Calculated properties

Compound	Space group	Method	Result
CrMgP2O7	P-1	r2SCAN+U	occupation n_3d per Cr atom 4.4; VBM-referenced center of mass of the occupied Cr 3d partial DOS -1.32 eV; occupation n_3p per P atom 1.0; VBM-referenced center of mass of the occupied P 3p partial DOS -7.40 eV; occupation n_2p per O atom 4.9; VBM-referenced center of mass of the occupied O 2p partial DOS -5.27 eV
barium rhodium germanide (BaRh2Ge2)	Fddd	r2SCAN	occupation n_5p per Ba atom 6.0; centre of gravity of the occupied Ba 5p states with respect to the Fermi energy -13.82 eV; occupation n_4d per Rh atom 8.5; centre of gravity of the occupied Rh 4d states with respect to the Fermi energy -3.01 eV; occupation n_4s per Ge atom 1.5; centre of gravity of the occupied Ge 4s states with respect to the Fermi energy -9.21 eV
gadolinium aluminum chromium sulfide (Gd3AlCrS7)	P1	r2SCAN	occupation n_3p per S atom 4.7; VBM-referenced center of mass of the occupied S 3p partial DOS -3.91 eV
La-Y-Mg-In compound LaYMgIn	F-43m	r2SCAN	occupation n_5d per La atom 2.6; centre of gravity of the occupied La 5d states with respect to the Fermi energy -1.54 eV; occupation n_4f per La atom 0.1; centre of gravity of the occupied La 4f states with respect to the Fermi energy -0.86 eV; occupation n_4d per Y atom 2.0; centre of gravity of the occupied Y 4d states with respect to the Fermi energy -1.32 eV
Ba6AsSe2Cl3	C2/m	r2SCAN+rVV10	occupation n_5p per Ba atom 5.9; centre of gravity of the occupied Ba 5p states with respect to the Fermi energy -14.79 eV; occupation n_4s per As atom 1.8; centre of gravity of the occupied As 4s states with respect to the Fermi energy -10.12 eV; occupation n_4p per As atom 5.0; centre of gravity of the occupied As 4p states with respect to the Fermi energy -2.25 eV
Ta2PdS5	Cmcm	r2SCAN+rVV10	occupation n_4d per Pd atom 8.9; centre of gravity of the occupied Pd 4d states with respect to the Fermi energy -3.65 eV; occupation n_5d per Ta atom 3.6; occupation n_3p per S atom 4.5; centre of gravity of the occupied S 3p states with respect to the Fermi energy -3.69 eV
Ag-In-Sn compound Ag2In8Sn	P-1	r2SCAN	occupation n_4d per Ag atom 9.7; centre of gravity of the occupied Ag 4d states with respect to the Fermi energy -5.44 eV; occupation n_5s per In atom 1.3; centre of gravity of the occupied In 5s states with respect to the Fermi energy -4.92 eV; occupation n_5p per In atom 1.8; centre of gravity of the occupied In 5p states with respect to the Fermi energy -3.38 eV
sodium actinium bismuth sulfide (Na3Ac2BiS6)	C2/m	r2SCAN+rVV10	occupation n_3p per S atom 4.8; VBM-referenced center of mass of the occupied S 3p partial DOS -1.34 eV